According to r2SCAN, NiFe in C2/m has a mean net atomic charge of Fe from Bader analysis of 0.13 e and a mean net atomic charge of Ni from Bader analysis of -0.13 e.

According to r2SCAN+rVV10, C6H8CdN10O2 in Fdd2 has a mean net atomic charge of Cd from Bader analysis of 1.36 e, a mean net atomic charge of C from Bader analysis of 1.00 e, a mean net atomic charge of O from Bader analysis of -1.24 e, a mean net atomic charge of N from Bader analysis of -0.64 e and a mean net atomic charge of H from Bader analysis of 0.19 e.